Computed values

Within r²SCAN+rVV10 with HSE06 band edges, Te vacancy in Zn5Te4S [Imm2] (site 4d at 0 0.3 0.29, in the growth that favours it most) is found to have a formation energy for E_F in the middle of the band gap of 1.97 eV.

Within r2SCAN, Ba2Pt5Ag5 [Pmmm] is found to have a formation energy of -0.4 eV/atom.